First-principles data

Within r²SCAN, Li2Sc2Zr2Pt5 [No. 139] is found to have a net moment of 0.00 μB per formula unit.
Na3SnF7 [No. 8] was studied in r2SCAN+rVV10, where its net moment equals 0.00 μB per formula unit.
Hf3TiO8 [No. 3] was studied in r2SCANh, where its net moment equals 0.00 μB per formula unit.
Within mTASK, CrF3 [No. 167] (remark: other calculations of this phase find no net moment) is found to have a net moment of 3.0 μB per formula unit.